{"formula": "Pm3Os2O10", "sg": "C2/m, no. 12", "xc": "DFT-HSE06", "remark": "4f levels left out", "theoretical band gap [eV]": 0.00}